MS-PBEl gives Sc3Co2Ag3 (P-62m) a D(E) averaged from about 0.2 eV below to about 0.2 eV above EF of 0.643 states/eV per atom. r2SCAN predicts that Rh2Pt (Immm) has a zz component of the Rh electric-field-gradient tensor in its principal axis system of -0.33 ×10²¹ V/m².